DFT results

r²SCAN gives IrMn2V (space group Fm-3m) a V local moment of -2.24 μ_B, a Mn local moment of 3.34 μ_B and an Ir local moment of 0.30 μ_B.
r2SCAN+U gives KNpPuBr6 (space group P-31c) a Np local moment of 3.85 μ_B and a Pu local moment of 5.51 μ_B.
r²SCAN gives GaCrV6 (space group Pm-3) a V local moment of -0.23 μ_B and a Cr local moment of 1.83 μ_B.
r²SCAN gives Fe5Ni5Ir2 (space group C2/m) an Ir local moment of 0.58 μ_B.
r²SCAN predicts that Ni2Cu (space group Immm) has a Ni local moment of 0.67 μ_B.
r²SCAN gives ZrMn5P3 (space group P21/m) a Zr local moment of -0.04 μ_B.
r²SCAN predicts that EuIrGeH (space group P4/nmm) has a Eu local moment of 6.51 μ_B and an Ir local moment of -0.03 μ_B.
r2SCAN+rVV10 predicts that NaLiPuBr6 (space group P-31c) has a Pu local moment of 4.02 μ_B and a Br local moment of -0.04 μ_B.
r²SCAN gives RuRbCsF6 (space group P312) a Ru local moment of 1.19 μ_B.
r²SCAN gives Ga4NiFeSc2 (space group Amm2) a Fe local moment of 2.33 μ_B.
r²SCAN gives TiVIrAl (space group F-43m) a Ti local moment of 0.18 μ_B, a V local moment of 2.28 μ_B and an Ir local moment of 0.07 μ_B.
r2SCAN+U predicts that RhNiBO5 (space group P-1) has a Ni local moment of 1.58 μ_B.
r²SCAN predicts that Y4ZnC2Bi (space group P-6m2) has a Zn local moment of 0.20 μ_B.
r2SCAN+U+rVV10 predicts that Mn2AgI6 (space group P-31m) has an Ag local moment of -0.09 μ_B, a Mn local moment of 4.52 μ_B and an I local moment of -0.05 μ_B.
r2SCAN+rVV10 predicts that YCeTl2S4 (space group P2/m) has a Ce local moment of 0.99 μ_B.
r2SCAN+U gives Co3OF5 (space group P-1) an O local moment of 0.36 μ_B.
r²SCAN predicts that Y3VB7 (space group Cmcm) has a V local moment of -0.06 μ_B.
r2SCAN+U predicts that Na2CaVO9P2 (space group Pnma) has a V local moment of 0.73 μ_B.
r²SCAN predicts that AgScLa4 (space group P4/mmm) has a Sc local moment of -0.80 μ_B and an Ag local moment of -0.04 μ_B.
r²SCAN gives Y2Fe2In (space group Cmmm) an Y local moment of -0.23 μ_B, a Fe local moment of 2.62 μ_B and an In local moment of -0.03 μ_B.
r2SCAN+U+rVV10 gives Fe2MgKCl8 (space group C2/m) a Fe local moment of 3.72 μ_B.
r2SCAN+U+rVV10 predicts that Mn2CuCsI8 (space group P-3) has a Cu local moment of -0.41 μ_B and a Mn local moment of 4.42 μ_B.
r²SCAN gives CoNi4Pt3 (space group C2/m) a Co local moment of 2.08 μ_B.
r2SCAN+U gives CrCoCuO4 (space group P4_122) a Cu local moment of -0.90 μ_B, a Co local moment of 2.42 μ_B and a Cr local moment of 2.38 μ_B.